Computed values

## Cs6NpO6 in R-3, rhombohedral
r2SCAN shifted to the HSE06 gap results
energy at which direct absorption first reaches 1 per micrometre: 4.71 eV
computed absorption onset relative to the band gap: 1.26 eV
energy at which direct absorption first reaches 10 per micrometre: 5.09 eV
optical absorption coefficient for vertical transitions at a wavelength of 589 nm: 0.00 per μm
ideal solar cell efficiency for a 0.5 μm thick absorber with direct absorption only: 0.0 %

## KCoTiO4 in I-4
r2SCAN+U shifted to the HSE06 gap results
energy at which direct absorption first reaches 1 per micrometre: 3.27 eV
computed absorption onset relative to the band gap: 0.41 eV
energy at which direct absorption first reaches 10 per micrometre: 3.71 eV
optical absorption coefficient for vertical transitions at a wavelength of 589 nm: 0.00 per μm
ideal solar cell efficiency for a 0.5 μm thick absorber with direct absorption only: 3.1 %

## RbKZrBr6 in P-31c, trigonal
r2SCAN+rVV10 shifted to the HSE06 gap results
energy at which direct absorption first reaches 1 per micrometre: 4.07 eV
computed absorption onset relative to the band gap: 0.00 eV
energy at which direct absorption first reaches 10 per micrometre: 4.11 eV
optical absorption coefficient for vertical transitions at a wavelength of 589 nm: 0.00 per μm
ideal solar cell efficiency for a 0.5 μm thick absorber with direct absorption only: 0.0 %

## SrPuCl6 in R-3, rhombohedral
r2SCAN+rVV10 shifted to the HSE06 gap results
energy at which direct absorption first reaches 1 per micrometre: 2.93 eV
computed absorption onset relative to the band gap: 0.16 eV
energy at which direct absorption first reaches 10 per micrometre: 3.93 eV
optical absorption coefficient for vertical transitions at a wavelength of 589 nm: 0.00 per μm
ideal solar cell efficiency for a 0.5 μm thick absorber with direct absorption only: 3.6 %

## LiAl2SbO6 in R3
r2SCAN shifted to the HSE06 gap results
energy at which direct absorption first reaches 1 per micrometre: 5.26 eV
computed absorption onset relative to the band gap: 0.14 eV
energy at which direct absorption first reaches 10 per micrometre: 5.93 eV
optical absorption coefficient for vertical transitions at a wavelength of 589 nm: 0.00 per μm
ideal solar cell efficiency for a 0.5 μm thick absorber with direct absorption only: 0.0 %

## FrIF6 in R-3, rhombohedral
r2SCAN shifted to the HSE06 gap results
energy at which direct absorption first reaches 1 per micrometre: 5.28 eV
computed absorption onset relative to the band gap: 0.00 eV
energy at which direct absorption first reaches 10 per micrometre: 5.31 eV
optical absorption coefficient for vertical transitions at a wavelength of 589 nm: 0.00 per μm
ideal solar cell efficiency for a 0.5 μm thick absorber with direct absorption only: 0.0 %

## Na6CaO4 in P63mc, hexagonal
r2SCAN shifted to the HSE06 gap results
energy at which direct absorption first reaches 1 per micrometre: 3.77 eV
computed absorption onset relative to the band gap: 0.16 eV
energy at which direct absorption first reaches 10 per micrometre: 4.22 eV
optical absorption coefficient for vertical transitions at a wavelength of 589 nm: 0.00 per μm
ideal solar cell efficiency for a 0.5 μm thick absorber with direct absorption only: 0.3 %

## Tl3SrZn2F9 in P-3m1
r2SCAN shifted to the HSE06 gap results
energy at which direct absorption first reaches 1 per micrometre: 5.26 eV
computed absorption onset relative to the band gap: 0.08 eV
energy at which direct absorption first reaches 10 per micrometre: 5.58 eV
optical absorption coefficient for vertical transitions at a wavelength of 589 nm: 0.00 per μm
ideal solar cell efficiency for a 0.5 μm thick absorber with direct absorption only: 0.0 %

## Cs2ZnBr4 in P21/m
r2SCAN+rVV10 shifted to the HSE06 gap results
energy at which direct absorption first reaches 1 per micrometre: 5.10 eV
computed absorption onset relative to the band gap: 0.09 eV
energy at which direct absorption first reaches 10 per micrometre: 5.79 eV
optical absorption coefficient for vertical transitions at a wavelength of 589 nm: 0.00 per μm
ideal solar cell efficiency for a 0.5 μm thick absorber with direct absorption only: 0.0 %

## C9H7N3O in C2/c, monoclinic
r2SCAN+rVV10 shifted to the HSE06 gap results
energy at which direct absorption first reaches 1 per micrometre: 3.65 eV
computed absorption onset relative to the band gap: 0.06 eV
energy at which direct absorption first reaches 10 per micrometre: 3.77 eV
optical absorption coefficient for vertical transitions at a wavelength of 589 nm: 0.00 per μm
ideal solar cell efficiency for a 0.5 μm thick absorber with direct absorption only: 0.7 %

## Ba2Mn(HPO4)2(H2PO4)2 in P21/c, monoclinic
r2SCAN+U shifted to the HSE06 gap results
energy at which direct absorption first reaches 1 per micrometre: 7.29 eV
computed absorption onset relative to the band gap: 1.39 eV
energy at which direct absorption first reaches 10 per micrometre: 8.15 eV
optical absorption coefficient for vertical transitions at a wavelength of 589 nm: 0.00 per μm
ideal solar cell efficiency for a 0.5 μm thick absorber with direct absorption only: 0.0 %

## NaMg2TiF8 in Cmmm, orthorhombic
r2SCAN+U shifted to the HSE06 gap results
energy at which direct absorption first reaches 1 per micrometre: 7.28 eV
computed absorption onset relative to the band gap: 3.93 eV
energy at which direct absorption first reaches 10 per micrometre: 7.99 eV
optical absorption coefficient for vertical transitions at a wavelength of 589 nm: 0.00 per μm
ideal solar cell efficiency for a 0.5 μm thick absorber with direct absorption only: 0.0 %